Formula  Space group  Case  Functional  Remark  Result
La6Cu5Ga  Cmmm, No. 65  -  DFT (r2SCAN)  -  hyperbolic spectral bandwidth Δ(ħω) 0.00 eV; average interband ε₂ between 800 and 2500 nm 33
BaSnRuO6  P-31c, No. 163  -  DFT (r2SCAN)  -  effective mass of electrons in the (001) plane 5.9 m₀; conduction-band effective mass along c 26 m₀
SrZn2(AsO4)2  P21/c, No. 14  N-for-O substitution, Wyckoff position 4e at (0.28, 0.63, 0.0)  DD-RSH-CAM  -  trap level Et − Ev (0/+) 3.15 eV; trap depth Ec − Et (0/+) 4.55 eV; trap level Et − Ev (−/0) 5.00 eV; trap depth Ec − Et (−/0) 2.70 eV
NiTaO4  I41md, No. 109  at 300 kelvin  r²SCAN+U  -  50% quantile of the κL-weighted phonon frequency distribution for a 100 nm grain size 100 cm^-1; 90% quantile of the κL-weighted phonon frequency distribution for a 100 nm grain size 287 cm^-1
FeBe4Al  F-43m, No. 216  -  DFT (r2SCAN)  -  modulus of elasticity in shear 151 GPa; E-modulus 332 GPa
Fe4Zn3  -  (001) thin film, around 10 Å thick, {100} surface in the parent cubic setting  DFT (PBEsol)  -  magnetic moment 1.03 μB per atom
C3H6MoN2O6  P21/m, No. 11  -  rVV10  -  hole effective mass mh* harmonically averaged over directions 6.366 m₀
ordered Ge0.4375Si0.5625  Pm, No. 6  hole carriers  r²SCAN+SOC  The undoped crystal's own electrons and holes change the coefficient by 10 μV/K or more up to 10¹⁸ per cm³ at 600 K and up to 10¹⁹ at 900 K, and the second set's often at heavier doping and lower temperature too. Those values hang on the gap, and on giving electrons and holes the same relaxation time. r2SCAN usually makes a gap too narrow. HSE06 gives these bands a gap of 0.95 eV  max. power factor/τ (T = 300 K) 8.6 ×10¹⁰ W/(m K² s); max. power factor/τ (T = 600 K) 28 ×10¹⁰ W/(m K² s); max. power factor/τ (T = 900 K) 50 ×10¹⁰ W/(m K² s)
Na2ZnCoF6  P21/c, No. 14  -  r²SCAN+U  -  magnetic moment 0.00 μB per atom
huntite-type YAl3(BO3)4  -  Eu-for-Y substitution  r²SCAN with HSE06 band edges  -  trap level Et − Ev (−/0) 3.94 eV; trap depth Ec − Et (−/0) 3.43 eV
Ra2PdO4  I4/mmm, No. 139  -  DFT (r2SCAN)  -  Drude plasma frequency 3.55 eV; root-mean-square Fermi velocity 3.96 ×10⁵ m/s; ρ0 × λ 19.0 ×10⁻¹⁶ Ω m²; smallest principal plasma frequency 0.58 eV; ħω_p (max) 4.33 eV; ρλ along the most favorable axis 13.0 ×10⁻¹⁶ Ω m²
cubic V3Ge(110)/cubic CoAl(110) interface  -  -  r²SCAN+rVV10  -  ideal work of separation (W_sep) 4.72 J/m2; minimum atom–atom distance between film and substrate 2.26 angstrom; junction contact potential -1.22 eV